Calculated properties

Compound	Space group	Method	Result
As2La3	No. 12	MACE-MPA-0 (machine-learned potential)	volume of the unit cell 337.1 Å³; number of atoms in the cell 10; volume per atom 33.71 Å³
CCr2Fe2	No. 123	PET-OMat-S (machine-learned potential)	volume of the unit cell 51.34 Å³; number of atoms in the cell 5; volume per atom 10.27 Å³
Ca5Mg4Y	P4/mmm	r2SCAN meta-GGA	volume of the unit cell (Z = 1) 327.1 Å³
CrCu2O4	No. 141	GGA-PBE	volume of the unit cell 387.8 Å³; number of atoms in the cell 28
RhAsTe	P213	GGA-PBEsol	volume of the unit cell (Z = 4) 232.6 Å³
InHgH2O2	C2	GGA-PBEsol	volume of the unit cell 156.4 Å³; number of atoms in the cell 12; volume per atom 13.03 Å³
MnP-type zirconium monotelluride	-	r2SCAN+rVV10	volume of the unit cell (8 atoms) 195.8 Å³; volume per atom 24.48 Å³
Pd3RhSn2	No. 26	r2SCAN meta-GGA	volume of the unit cell 198.6 Å³; number of atoms in the cell 12
Mg3Pd4Al2	P-3m1	PET-MAD-S 1.6 (machine-learned potential)	volume of the unit cell (9 atoms) 138.4 Å³; volume per atom 15.38 Å³
FePtPd3Cu3	Pmm2	GGA-PBEsol	volume of the unit cell 105.7 Å³; number of atoms in the cell 8
AuPt	No. 166	r2SCAN meta-GGA	volume of the unit cell (hexagonal axes) 98.05 Å³; number of formula units Z 3; volume per atom 16.34 Å³
Mg6IrPt5	Cmmm	r2SCAN meta-GGA	volume of the unit cell 367.7 Å³; number of formula units Z 2
CCo3Y	No. 221	r2SCAN meta-GGA	volume of the unit cell 61.80 Å³; number of atoms in the cell 5
STeZn2	No. 156	PET-OMat-S (machine-learned potential)	volume of the unit cell 99.26 Å³; number of formula units Z 1
FeInO6W	No. 149	r2SCAN+U	volume of the unit cell 104.0 Å³; number of atoms in the cell 9
AlInSeTe	No. 156	rev-vdW-DF2	volume of the unit cell 243.9 Å³; number of formula units Z 2